{"formula": "aluminum titanium barium oxide glass (Ti/(Al+Ti+Ba) = 0.39, Ba/(Al+Ti+Ba) = 0.09)", "xc": "r2SCAN with HSE06's shift", "remark": "a learned potential made the glass", "calculated Tauc gap [eV]": 4.317, "refractive index at 633 nm": 1.947}
{"formula": "RbTl2VCl5", "sg": "Immm", "xc": "r2SCAN+U+rVV10", "electron density of states mass [m_e]": 4.3, "effective density of conduction states at 300 K [per cm³]": 2.2e+20, "distance to the next conduction band of its spin [eV]": 0.03, "hole mass [m_e]": 14, "hole density of states mass [m_e]": 13, "effective density of valence states at 300 K [per cm³]": 1.2e+21}